crystal	symmetry	method	result
cristobalite-type BPO4	I-4	DFT (r2SCAN)	thermal expansion contribution to the band gap temperature coefficient at room temperature -0.05 meV/K; ΔEg from zero-point lattice expansion -47 meV; thermal expansion contribution to the band gap renormalization at room temperature (including zero-point expansion) -52 meV
alpha-SrSiO3	C2/c	DFT (r2SCAN)	bandgap temperature coefficient dE_g/dT at room temperature -1.12 meV/K; zero-point renormalisation (ZPR) of Eg -642 meV; vibrational correction to the energy gap at room temperature including zero-point motion -845 meV; Eg(300 K) − Eg(0 K) -203 meV; Tr(ε∞)/3 2.60
PbTi₂O₆	C2/m	DFT (r2SCAN)	electron-phonon contribution to the band gap temperature coefficient at room temperature (fixed lattice) -0.24 meV/K; fixed-lattice el-ph contribution to ΔEg(ZPR) -297 meV; constant-volume vibrational band-gap renormalisation at room temperature -329 meV
HgP2	Pna21	DFT (r2SCAN)	bandgap temperature coefficient dE_g/dT at room temperature -0.69 meV/K; zero-point renormalisation (ZPR) of Eg -104 meV; vibrational correction to the energy gap at room temperature including zero-point motion -251 meV; Eg(300 K) − Eg(0 K) -147 meV; Tr(ε∞)/3 11.70
GaAlO₃	R32	DFT (r2SCAN)	electron-phonon contribution to the band gap temperature coefficient at room temperature (fixed lattice) -0.56 meV/K; fixed-lattice el-ph contribution to ΔEg(ZPR) -557 meV; constant-volume vibrational band-gap renormalisation at room temperature -632 meV
Pb₇SnTe₈	Fm3̄m	DFT (r2SCAN)	electron-phonon contribution to the band gap temperature coefficient at room temperature (fixed lattice) 0.02 meV/K; fixed-lattice el-ph contribution to ΔEg(ZPR) -22 meV; constant-volume vibrational band-gap renormalisation at room temperature -14 meV
Cu₂AlBS₄	I4̄	DFT (r2SCAN)	electron-phonon contribution to the band gap temperature coefficient at room temperature (fixed lattice) -0.23 meV/K; fixed-lattice el-ph contribution to ΔEg(ZPR) -98 meV; constant-volume vibrational band-gap renormalisation at room temperature -136 meV
AgCd₂GaSe₂S₂	Cm	DFT (r2SCAN)	thermal expansion contribution to the band gap temperature coefficient at room temperature -0.02 meV/K; ΔEg from zero-point lattice expansion -6 meV; thermal expansion contribution to the band gap renormalization at room temperature (including zero-point expansion) -9 meV
Ga₄SiO₈	C2/m	DFT (r2SCAN)	electron-phonon contribution to the band gap temperature coefficient at room temperature (fixed lattice) -0.63 meV/K; fixed-lattice el-ph contribution to ΔEg(ZPR) -607 meV; constant-volume vibrational band-gap renormalisation at room temperature -703 meV
scheelite-type YVO4	I41/a	DFT (r2SCAN)	electron-phonon contribution to the band gap temperature coefficient at room temperature (fixed lattice) -0.75 meV/K; fixed-lattice el-ph contribution to ΔEg(ZPR) -610 meV; constant-volume vibrational band-gap renormalisation at room temperature -722 meV
Cd₄Te₃Se	P4̄3m	DFT (r2SCAN)	bandgap temperature coefficient dE_g/dT at room temperature -0.29 meV/K; zero-point renormalisation (ZPR) of Eg -45 meV; vibrational correction to the energy gap at room temperature including zero-point motion -112 meV; Eg(300 K) − Eg(0 K) -67 meV; Tr(ε∞)/3 7.30
CuPt-ordered GaAlAs₂	-	DFT (r2SCAN)	bandgap temperature coefficient dE_g/dT at room temperature -0.42 meV/K; zero-point renormalisation (ZPR) of Eg -76 meV; vibrational correction to the energy gap at room temperature including zero-point motion -159 meV; Eg(300 K) − Eg(0 K) -83 meV; Tr(ε∞)/3 9.80